[r²SCAN] LaScNi17 (space group R3m): magnetic moment = 0.47 μB/atom
[PBEsol+SOC] Cd3MnSe4 (space group R3m) (remark: not the ground state): magnetic moment = 0.62 μB/atom